Within r²SCAN, AsBiS2Te [P21/c, No. 14] is found to have a unit cell volume of 572.4 Å³, a number of atoms in the cell of 20 and a volume per atom of 28.62 Å³.

Ge2NbZr [Cmcm, No. 63] was studied in r²SCAN, where its unit cell volume equals 298.7 Å³, its number of formula units Z equals 4 and its volume per atom equals 18.67 Å³.

Within PW91, AlB2-type TaB2 [P6/mmm] is found to have a unit cell volume (Z = 1) of 27.77 Å³.

N5Nb2Ta2Ti [I4/mmm, No. 139] was studied in r²SCAN, where its unit cell volume equals 209.4 Å³ and its number of formula units Z equals 2.

Co4Fe3Ga [P4/mmm, No. 123] was studied in GGA-PBEsol, where its unit cell volume equals 88.94 Å³ and its number of atoms in the cell equals 8.

F6GdRh [R-3, No. 148] was studied in r²SCAN, where its unit cell volume (hexagonal axes) equals 357.8 Å³ and its number of formula units Z equals 3.

Bi2O7Sr2 [Imma, No. 74] was studied in SevenNet-0 (machine-learned potential), where its unit cell volume equals 694.8 Å³ and its number of formula units Z equals 4.

Ge6PtY2 [Amm2, No. 38] was studied in r²SCAN, where its unit cell volume equals 362.3 Å³ and its number of atoms in the cell equals 18.

Within r²SCAN+rVV10, NbSn3Te5 [I-4, No. 82] is found to have a unit cell volume (Z = 8) of 2204 Å³ and a volume per atom of 30.61 Å³.

Within r²SCAN, AsLiZn [Cmc21, No. 36] is found to have a unit cell volume (12 atoms) of 199.1 Å³.

RbLaHf2O6 [P4/mmm] was studied in GGA-PBE, where its unit cell volume (10 atoms) equals 141.8 Å³ and its volume per atom equals 14.18 Å³.

ZrSn3S8 [R-3m] was studied in GGA-PBE, where its unit cell volume (hexagonal axes, Z = 3) equals 881.7 Å³.

CuKSe [P-6m2, No. 187] was studied in r²SCAN, where its unit cell volume equals 72.63 Å³ and its number of atoms in the cell equals 3.

Ba2BeBiN [P42/m, No. 84] was studied in r²SCAN+rVV10, where its unit cell volume equals 394.4 Å³ and its number of formula units Z equals 2.

Within r²SCAN+rVV10, anti-Th3P4-type As3Pr4 is found to have a unit cell volume of 745.1 Å³ and a number of formula units Z of 4.

Within r²SCAN+U, Al2MoO6 [P42/mnm] is found to have a unit cell volume (Z = 2) of 172.6 Å³.

SeSr [P63/mmc, No. 194] was studied in GGA-PBEsol, where its unit cell volume equals 120.6 Å³ and its number of atoms in the cell equals 4.

S4Se2Sn3 [C2/m, No. 12] was studied in r²SCAN+D3(BJ), where its unit cell volume (18 atoms) equals 436.9 Å³.

K3SmAs2S8 [C2/c] was studied in RPBE, where its unit cell volume equals 1808 Å³ and its number of atoms in the cell equals 56.

Within DFT-LDA, CTi [I4/mmm, No. 139] is found to have a unit cell volume (Z = 2) of 38.57 Å³ and a volume per atom of 9.641 Å³.

Within PET-MAD-S 1.6 (machine-learned potential), MoN2W [P3m1, No. 156] is found to have a unit cell volume of 80.58 Å³ and a number of formula units Z of 2.

Au2LaSnZn [F222, No. 22] was studied in optB88-vdW, where its unit cell volume equals 463.7 Å³ and its number of formula units Z equals 4.

C2Na2Pt [P-3m1, No. 164] was studied in DFT-LDA, where its unit cell volume (Z = 1) equals 85.88 Å³.

Within r²SCAN, Li4P2O8·4H2O [P21/c, No. 14] is found to have a unit cell volume of 485.2 Å³, a number of formula units Z of 2 and a volume per atom of 9.330 Å³.